Computed values

## Ba2SnF8 (C2/m)
r²SCAN results
mass that the first step gives off as F2: 7.0 %